DFT results

the study of doping limits (r2SCAN, against HSE06's band edges) gives Mg₃In₂GaAs₃Se₃ (Pmm2, No. 25) a p-type doping limit above the VBM of -0.16 eV and a depth of the n-type pinning level below the bottom of the conduction band of -0.42 eV.